Computed values

* VMo2S4 (C2/m): GGA-PBEsol volume of the unit cell (Z = 2) 214.6 Å³, volume per atom 15.33 Å³